DFT results

CaNi8In3 [#160] by r²SCAN -> Fermi-level DOS projected onto Ca 3d orbitals (per eV per Ca atom) 0.21, Fermi-level DOS projected onto Ni 3d orbitals (per eV per Ni atom) 0.92, Fermi-level DOS projected onto In 5s orbitals (per eV per In atom) 0.23, Fermi-level DOS projected onto In 5p orbitals (per eV per In atom) 0.19
ZrW3O8 [#186] by r²SCAN -> net magnetic moment μ 0.0 μB per atom